According to r2SCAN+U, MgFeP$_{2}$O$_{7}$ in No. 2 has an isochoric heat capacity C$_{V}$ at T = 50 K of 22 J/(mol K), an isochoric heat capacity C$_{V}$ at T = 100 K of 68 J/(mol K), an isochoric heat capacity C$_{V}$ at T = 200 K of 136 J/(mol K), an isochoric heat capacity C$_{V}$ at T = 298 K of 177 J/(mol K), an isochoric heat capacity C$_{V}$ at T = 600 K of 236 J/(mol K) and an isochoric heat capacity C$_{V}$ at T = 1000 K of 258 J/(mol K).
According to r2SCAN+U, Ca2AlVO5 in Cm has an isochoric heat capacity C$_{V}$ at T = 50 K of 17.1 J/(mol K), an isochoric heat capacity C$_{V}$ at T = 100 K of 63.9 J/(mol K), an isochoric heat capacity C$_{V}$ at T = 200 K of 133.2 J/(mol K), an isochoric heat capacity C$_{V}$ at T = 298 K of 169.2 J/(mol K), an isochoric heat capacity C$_{V}$ at T = 600 K of 207.0 J/(mol K) and an isochoric heat capacity C$_{V}$ at T = 1000 K of 217.8 J/(mol K).
At the PBEsol+DMFT level, Pd2Se3 in R-3m shows a Sommerfeld coefficient γ of 3.965 mJ/(mol K²).
At the DFT-r2SCAN level, Mg$_{6}$PtIn intermetallic in No. 166 shows a formation energy relative to the convex hull of 73 meV per atom, an E$_{coh}$ per atom of 2.59 eV/atom, a DOS at the Fermi level of 0.29 per eV per atom, a bare electronic specific heat coefficient γ of 5.44 mJ/(mol K²), a volumetric mass density of 4.87 g/cc and a ΔH$_{f}$ (incl. SOC) of -0.285 eV/atom.
At the DFT-r2SCAN level, K3LaF7 in Cm shows a formation energy relative to the convex hull of 89 meV per atom, an E$_{coh}$ per atom of 4.35 eV/atom, a DOS at the Fermi level of 0.15 per eV per atom, a bare electronic specific heat coefficient γ of 3.8 mJ/(mol K²) and a volumetric mass density of 3.08 g/cc.
According to DFT-r2SCAN, Y$_{3}$ScCSb$_{2}$ in No. 71 has a formation energy relative to the convex hull of 24 meV per atom, an E$_{coh}$ per atom of 5.18 eV/atom, a DOS at the Fermi level of 0.57 per eV per atom, a bare electronic specific heat coefficient γ of 9.38 mJ/(mol K²), a volumetric mass density of 5.57 g/cc and a ΔH$_{f}$ (incl. SOC) of -1.024 eV/atom.
According to DFT-r2SCAN, BaAgIn$_{2}$Sn intermetallic in No. 44 has a formation energy relative to the convex hull of 36 meV per atom, an E$_{coh}$ per atom of 3.05 eV/atom, a DOS at the Fermi level of 0.28 per eV per atom, a bare electronic specific heat coefficient γ of 3.30 mJ/(mol K²), a volumetric mass density of 6.91 g/cc and a ΔH$_{f}$ (incl. SOC) of -0.464 eV/atom.
At the DFT-r2SCAN level, NbMn$_{4}$Ru intermetallic in No. 216 shows a formation energy relative to the convex hull of 150 meV per atom, an E$_{coh}$ per atom of 4.25 eV/atom, a DOS at the Fermi level of 0.93 per eV per atom, a bare electronic specific heat coefficient γ of 13.14 mJ/(mol K²) and a volumetric mass density of 8.57 g/cc.
At the PBEsol+DMFT level, LaCo$_{2}$SiAs in No. 107 shows a Sommerfeld coefficient γ of 39.750 mJ/(mol K²).
According to DFT-r2SCAN, the calcium nitride Ca$_{3}$N$_{2}$ in No. 167 has an isochoric heat capacity C$_{V}$ at T = 50 K of 14.0 J/(mol K), an isochoric heat capacity C$_{V}$ at T = 100 K of 48.0 J/(mol K), an isochoric heat capacity C$_{V}$ at T = 200 K of 90.5 J/(mol K), an isochoric heat capacity C$_{V}$ at T = 298 K of 107.0 J/(mol K), an isochoric heat capacity C$_{V}$ at T = 600 K of 120.0 J/(mol K) and an isochoric heat capacity C$_{V}$ at T = 1000 K of 123.0 J/(mol K). As measured, Ca3N2 (Ia-3) has a heat capacity of 26.89 cal/(mol K) (293 K).
According to PBEsol+DMFT, the (110) facet of Zr$_{5}$MoRh$_{4}$ intermetallic in No. 123 (4.7 Å film) has a Sommerfeld coefficient γ of 19.93 mJ/(mol K²).
At the r2SCAN+U level, NaFe(SeO4)2 in C2/m shows a vib. entropy (50 K) of 22 J/(mol K), a vib. entropy (100 K) of 71 J/(mol K), a vib. entropy (200 K) of 169 J/(mol K), a vib. entropy (298 K) of 250 J/(mol K), a vib. entropy (600 K) of 424 J/(mol K) and a vib. entropy (1000 K) of 566 J/(mol K).
According to PET-OMAD-S (machine-learned potential), TiPdPb in F-43m has a min. optical phonon freq. at Γ (imag. as negative) of 164.7 cm-1, an average linear CTE at 300 K of 7.575 ppm/°C, a Grüneisen constant γ at 300 K of 1.298, a C$_{p}$ at 300 K of 72.00 J/(mol K) and an entropy at 298.15 K of 110.88 J/(mol K).
According to r2SCAN+rVV10, SnHgCu2Te3S in Cm has a formation energy relative to the convex hull of 35 meV per atom, an E$_{coh}$ per atom of 3.08 eV/atom, a DOS at the Fermi level of 0.02 per eV per atom, a bare electronic specific heat coefficient γ of 0.40 mJ/(mol K²), a volumetric mass density of 6.53 g/cc and a ΔH$_{f}$ (incl. SOC) of -0.202 eV/atom.
According to r2SCAN+rVV10, the barium gadolinium chloride Ba$_{2}$GdCl$_{7}$ in No. 14 has a vib. entropy (50 K) of 57 J/(mol K), a vib. entropy (100 K) of 153 J/(mol K), a vib. entropy (200 K) of 296 J/(mol K), a vib. entropy (298 K) of 389 J/(mol K), a vib. entropy (600 K) of 559 J/(mol K) and a vib. entropy (1000 K) of 686 J/(mol K).
According to DFT-r2SCAN, CoAu$_{3}$Al$_{6}$ intermetallic in No. 156 has a formation energy relative to the convex hull of 72 meV per atom, an E$_{coh}$ per atom of 4.06 eV/atom, a DOS at the Fermi level of 0.18 per eV per atom, a bare electronic specific heat coefficient γ of 4.2 mJ/(mol K²), a volumetric mass density of 8.28 g/cc and a ΔH$_{f}$ (incl. SOC) of -0.435 eV/atom.